- rock-salt RbF (Fm-3m): PBE0 calculated band gap 8.30 eV [measured: band gap = 10.3 eV (NaCl structure)]
- Hg3I2 (No. 43): HSE06 calculated least direct gap 2.00 eV
- MnCo2ZnN (No. 123): r2SCAN wavelength (dip in reflectance) 450 nm, reflectance (dip in reflectance) 39 %
- LuNi2 Laves phase (Fd-3m): r2SCAN absorption of a small sphere in water (400 to 700 nm) 15 μm²/μm³, absorption of a small sphere in water (700 to 1350 nm) 4.2 μm²/μm³
- AgSbO(SeO3)2 (No. 63), (110)-oriented surface, O-terminated, with a half layer of Ag, Se and 3 O beneath, from the bulk band edges: r²SCAN+rVV10 surface electron affinity 4.03 eV
- Y2RuNi3Si4 (P-4m2), Mn substituting for Ni (4-fold site), 1 in 12: BEEF-vdW density of states within about 0.4 eV of the Fermi level 0.434 states/eV per atom, spin polarisation near the Fermi level -4.19 %, net spin moment of the cell 2.347 μB, largest spin moment on one atom 2.477 μB
- RaSr2F6 (No. 139): r2SCAN volume 17.9 Å³/atom
- FeCoP (No. 129): r2SCAN magnetic moment 0.00 μB/atom
- Bi2Ge3O9 (No. 176): r2SCAN shear modulus 35 GPa, Young's modulus 85 GPa
- monoclinic ZrO2 (No. 14), (Ga_Zr + C_O) complex: PBE0 (remark: the host may rearrange around C_O(+4)) binding energy (positive if they attract) (C_O(+4) + Ga_Zr(-1) → C_O–Ga_Zr(+3)) 3.06 eV
- K5Bi2As2 (No. 12): r²SCAN+rVV10 volume 36.6 Å³/atom
- Bi2TeS2 (No. 160), Eu_Bi center, 3a site, fractional coordinates 0, 0, 0.21, growth limit where the defect forms most readily: r²SCAN+rVV10 with HSE06 band edges formation energy with Fermi level in mid gap 0.40 eV
- InGaZnO4 (No. 10), (N_O + Li_Zn) complex, ordered arrangement of the alloy atoms: r2SCAN (remark: the host may rearrange around Li_Zn–N_O(+6); Li_Zn–N_O(+6) may not be converged; Li_Zn–N_O(+4) has rearranged away from the named sites; Li_Zn–N_O(+4) may not be converged) transition level above valence band (+6/+4) -0.76 eV
- Mg5Pt6Ni (No. 71), Ni_Mg^0 center (site 1 of 3), 36-site supercell, all Δμ = 0 relative to the elemental phases: PBEsol formation energy 1.56 eV
- SrZnO2 (No. 152): r2SCAN electron density of states mass 0.38 m_e, effective density of conduction states at 300 K 5.9e+18 per cm³, distance to the next conduction band 2.55 eV, hole mass 4.8 m_e, hole density of states mass 6.0 m_e, effective density of valence states at 300 K 3.7e+20 per cm³
- YCo2GeN (Cmcm): r2SCAN resistivity times mean free path along worst axis 45.2 ×10⁻¹⁶ Ω m²
- AcCdSi (No. 74): r2SCAN formation energy -0.55 eV/atom
- Rh2SnGe (No. 59): r2SCAN plasma frequency 5.43 eV, rms Fermi velocity 8.24 ×10⁵ m/s, resistivity times mean free path 14.1 ×10⁻¹⁶ Ω m², lowest plasma frequency 4.29 eV, highest plasma frequency 6.15 eV, resistivity times mean free path along best axis 11.2 ×10⁻¹⁶ Ω m²
- CaIn2Ge2 (No. 164): HSE06 (remark: doubtful: it includes the strain energy of another functional's geometry) formation energy -0.30 eV/atom
- 6H-CdI2 (No. 156), temp. 300 K: r²SCAN+rVV10 median speed (heat carriers along the best direction) 1.2 km/s, median lifetime (heat carriers along the best direction) 6.0 ps
- ScGe, (001)-oriented slab, thickness ~10 Å, Y replacing the outermost Sc atoms: r²SCAN-L work function 2.72 eV
- TlCuMn2Cl8 (No. 147): r²SCAN+U+rVV10 calculated band gap 0.23 eV
- MgNi2O4 (No. 141), temp. 300 K: r²SCAN+U frequency below which heat is carried (50%) 84 cm-1, frequency below which heat is carried (90%) 247 cm-1
- MoPd12Au3 (No. 123), Li_Au center (site 2 of 2), 1 in every 6 substituted: PBEsol lattice constant a 3.897 Å, lattice constant c 15.66 Å, mean distance from the doped site to its 12 nearest neighbours 2.757 Å, change in volume per atom -0.822 %
- m-HfO2, (Li_i + Y_Hf) complex: r2SCAN (remark: some electrons of Y_Hf–Li_i(-2) may be the host's own) metastable transition level above valence band (-1/-2) 4.83 eV
- La4Mg3Fe2 (P2/m): r2SCAN field gradient Vzz (Fe) -3.38 ×10²¹ V/m², field gradient's asymmetry (Fe) 0.42
- La3Ni4Ga2 (No. 12): r2SCAN plasma energy 2.9 eV, root mean square Fermi speed 0.27 ×10⁶ m/s, coupling weighted logarithmic mean phonon energy 10 meV, coupling weighted root mean square phonon energy 12 meV, lambda times mean square phonon energy 110 meV², phonon energy below which half of lambda lies 11 meV
- Ba5SnTe6 (No. 12), Sn_Ba center, 4g site at (0, 0.33, 0): r²SCAN+rVV10 with HSE06 band edges (remark: further charges may be stable) transition level above valence band (+1/0) 0.40 eV, transition level below conduction band (+1/0) 1.90 eV
- K2Hg3Ge2S8 (No. 5): r²SCAN+rVV10 and r²SCAN electron Frohlich coupling 1.59, electron polaron binding 36 meV, electron polaron mass 0.52 m_e, hole Frohlich coupling 2.21, hole polaron binding 50 meV, hole polaron mass 1.2 m_e
- Sc2FeSnSi (No. 12): r2SCAN plasma frequency 1.30 eV, rms Fermi velocity 1.56 ×10⁵ m/s, resistivity times mean free path 49.1 ×10⁻¹⁶ Ω m², lowest plasma frequency 1.27 eV, highest plasma frequency 1.35 eV, resistivity times mean free path along best axis 45.9 ×10⁻¹⁶ Ω m²
- MnCoAs2 (No. 164): r²SCAN + spin-orbit coupling orbital moments (spins along [110], As) 0.001 μB
- Cu2HfTe2Se (No. 12), Nb_Hf center, in the growth regime where the defect forms most readily: r²SCAN with HSE06 band edges formation energy with Fermi level in mid gap 1.22 eV